magnesium zinc sulfide MgZn2S3 (Cmc21); r²SCAN; modulus of rigidity (G) 28.7 GPa; E-modulus 75.9 GPa; transverse contraction ratio 0.32; crystallographic density Dx 3.37 g/cm^3; bulk modulus B 71.3 GPa; A^U 0.14
β-In0.25Ga1.75O3/β-Al0.25Ga1.75O3 on β-Al0.75In0.25GaO3(−201); a dielectric-dependent hybrid with spin–orbit coupling; conduction-band offset (second layer minus the first layer) 0.201 eV; calculated bandgap of the first layer 4.87 eV; calculated bandgap of the second layer 5.23 eV
Ba-Ca-Bi compound Ba2CaBi2 (Pnma); r²SCAN+rVV10; crystallographic density Dx 6.11 g/cm^3; atomisation energy per atom 3.51 eV per atom
GaAl2In2BAs6 (Cm); HSE06; electron effective mass m* 0.11 m0
samarium palladium germanide SmPd2Ge (Pnma); r²SCAN; L* value 78; CIE 1976 a* coordinate -2; yellowness (b*) 8; colour coordinate C* (CIELAB) 9
Y2AgP2O (C2/m); HSE06 with spin–orbit coupling; Seebeck coefficient α at 300 K without doping -37 μV K⁻¹; Seebeck coefficient α at 600 K without doping -17 μV K⁻¹; Seebeck coefficient α at 900 K without doping -6 μV K⁻¹
Sr-Au-Zn compound Sr2Au2Zn3 (C2/m); r²SCAN; second-order elastic constant C11 73.2 GPa; second-order elastic constant C12 45.2 GPa; second-order elastic constant C13 29.9 GPa; second-order elastic constant C22 92.5 GPa; second-order elastic constant C23 56.4 GPa; second-order elastic constant C33 84.0 GPa
Sc-V-Pt compound Sc3VPt12 (P4/mmm); r²SCAN; mean net atomic charge of Sc from Bader analysis 1.72 e; mean net atomic charge of V from Bader analysis 1.43 e; mean net atomic charge of Pt from Bader analysis -0.55 e
Ruddlesden-Popper barium orthostannate (I4/mmm), native oxygen interstitial (O_i), in the growth regime where the defect forms most readily; r²SCAN with HSE06 band edges (remark: further charges may be stable); formation energy (EF = Eg/2) 1.97 eV
cesium copper manganese iodide Cs2CuMnI6 (I4/mmm); r²SCAN+U+rVV10 shifted to the HSE06 gap; calculated optical absorption onset relative to Eg 0.17 eV; photon energy hν at the 10 per micron onset of direct absorption 0.96 eV; optical absorption coefficient for vertical transitions at a wavelength of 589 nm 4.9 per μm; ideal solar cell efficiency for a 0.5 μm thick absorber with direct absorption only 20.7 %
iridium antimonide IrSb2 (Fm-3m); LDA (remark: without LO-TO splitting); ω_max(Γ) 164 1/cm
K3RbZnAs2 (R3m); r²SCAN; hole eff. mass (directional harmonic avg.) 2.162 m0
barium magnesium platinum oxide Ba3MgPt2O9 (P-3m1); r²SCAN; vibrational free energy F_vib at T = 50 K 52 meV atom⁻¹; vibrational free energy F_vib at T = 100 K 50 meV atom⁻¹; vibrational free energy F_vib at T = 200 K 37 meV atom⁻¹; vibrational free energy F_vib at T = 298 K 15 meV atom⁻¹; vibrational free energy F_vib at T = 600 K -89 meV atom⁻¹; vibrational free energy F_vib at T = 1000 K -285 meV atom⁻¹
Pd-Ag compound Pd3Ag5 (Cmmm); r²SCAN; C_abs/V of a small sphere in water (400–700 nm) 23 μm²/μm³; C_abs/V of a small sphere in water (700–1350 nm) 6.9 μm²/μm³
Ti2TeSe6 (C2/m); r²SCAN+rVV10; density of states at the Fermi level with spin-orbit coupling 0.017 per eV per atom
Mg-Ag-Zn compound MgAg3Zn8 (P3m1); r²SCAN; L* value 87; CIE 1976 a* coordinate -2; yellowness (b*) -3; colour coordinate C* (CIELAB) 3
Ce0.25Zr0.75O2 (P21/c), random solid solution; r²SCAN; mixing energy per atom (ΔE_mix) 53.1 meV atom⁻¹; regular-solution coefficient of the mixing energy 0.850 eV per shared site; crystallographic density Dx 6.02 g/cm^3; (V − V_Vegard)/V_Vegard 2.0 %
1T-platinum(IV) sulfide; HSE06+D3; softest optical mode frequency at q = 0 (negative if unstable) 326.8 1/cm
Sr3BN3 (P4/mmm); r²SCAN; static dielectric constant 19
La-Pd-Ga-Al compound La2PdGa3Al4 (P-4m2); r²SCAN; La-site Vzz -4.31 ×10²¹ V/m²; EFG asymmetry parameter η at the La site 0.47; magnitude of CQ(La) 21.5 MHz; highest-frequency La NQR line 4.50 MHz; Pd-site Vzz -5.60 ×10²¹ V/m²; EFG asymmetry parameter η at the Pd site 0.00
Sc6As2TeS3 (C2/m); r²SCAN; interband ε2 at 0.5 eV 63; interband ε2 at 0.75 eV 22; interband ε2 at 1 eV 8.5; interband ε2 at 1.25 eV 6.1; interband ε2 at 1.5 eV 5.1; interband ε2 at 2 eV 6.3
Ca2V(PO4)(P2O7) (P21/c); r²SCAN+U; me*[001] 22 m0
Ba2V2Te2O11 (P21/m); r²SCAN; crystallographic density Dx 4.83 g/cm^3; energy relative to competing phases 2 meV atom⁻¹; atomisation energy per atom 5.24 eV per atom
La-Y-Rh compound LaYRh4 (F-43m); r²SCAN; La 5d partial density of states at the Fermi level per eV per La atom 0.38; La 4f partial density of states at the Fermi level per eV per La atom 0.031; Y 4d partial density of states at the Fermi level per eV per Y atom 0.18; Rh 4d partial density of states at the Fermi level per eV per Rh atom 0.46